First-principles data

1. C2N2Se3 (space group Pnma): r2SCAN+D3(BJ) cell volume V 589.6 Å³, number of atoms in the cell 28, volume per atom 21.06 Å³